Formula, Space group, Method, Result
V₃Si, P4₂/n, DFT-r2SCAN, conventional cell volume 427.2 Å³; number of formula units Z 8; volume per atom 13.35 Å³
fcc Ni, -, DFT-PBE, conventional cell volume (4 atoms) 44.14 Å³
L12-ordered Pt₃Ni, -, r²SCAN+rVV10, conventional cell volume (Z = 1) 56.85 Å³
Pb₂YNbO₆, C2/m, MACE-MPA-0 (machine-learned potential), conventional cell volume (Z = 2) 297.2 Å³
Cu16Cd8Sn7SiTe32, I-42m, r²SCAN+rVV10, conventional cell volume 3776 Å³; number of formula units Z 2; volume per atom 29.50 Å³
Y₄RuCo, I422, MS0, conventional cell volume 288.7 Å³; number of formula units Z 2
TcI2Cl2, P2/c, DFT-r2SCAN, conventional cell volume 345.6 Å³; number of atoms in the cell 10
BiF₂Cl, Cmcm, DFT-HSE06, conventional cell volume 282.6 Å³; number of formula units Z 4
Tb₂NiN, P6₃/mmc, DFT-PBEsol, conventional cell volume (Z = 2) 138.6 Å³; volume per atom 17.32 Å³
Cs₂Ag₂NpSe₄, C2/m, r²SCAN+rVV10, conventional cell volume 530.5 Å³; number of atoms in the cell 18; volume per atom 29.47 Å³
high-cristobalite AlPO₄, -, DFT-PBEsol, conventional cell volume 424.3 Å³; number of formula units Z 4; volume per atom 17.68 Å³
Ge7Si2C, R3m, DFT-PBEsol, conventional cell volume (hexagonal axes) 597.3 Å³; number of formula units Z 3
antifluorite Mg₂Ge, -, DFT-PBEsol, conventional cell volume (Z = 4) 257.2 Å³; volume per atom 21.43 Å³
V₃Te₂, Fmmm, r²SCAN+D3(BJ), conventional cell volume 378.6 Å³; number of atoms in the cell 20
C₁₃H₁₀N₄O₅, C2, r²SCAN+D4, conventional cell volume 613.0 Å³; number of formula units Z 2
NaLiNb₂O₆, R3, DFT-PBEsol, conventional cell volume (hexagonal axes) 357.4 Å³; number of formula units Z 3
PbCdSn₂TeSe₃, Pmmm, MACE-MPA-0 (machine-learned potential), conventional cell volume 228.2 Å³; number of atoms in the cell 8
cubic SrTiO₃, Pm-3m, r²SCAN+rVV10, conventional cell volume 59.20 Å³; number of formula units Z 1; volume per atom 11.84 Å³
Pb₆MgSe₇, I4/mmm, DFT-r2SCAN, conventional cell volume (28 atoms) 798.8 Å³
Na₂S₃, Cmcm, r²SCAN+rVV10, conventional cell volume (20 atoms) 439.4 Å³
Ba₂SrIn, P4/mmm, DFT-HSE06, conventional cell volume 203.1 Å³; number of atoms in the cell 4
Y4Cu2LiAgC2, I4/mmm, DFT-r2SCAN, conventional cell volume 379.4 Å³; number of atoms in the cell 20; volume per atom 18.97 Å³
Ta₃Sb, Pm-3n, PET-MAD-S 1.6 (machine-learned potential), conventional cell volume (Z = 2) 146.2 Å³
MnSi, Pm-3m, PET-OMat-S (machine-learned potential), conventional cell volume 22.08 Å³; number of atoms in the cell 2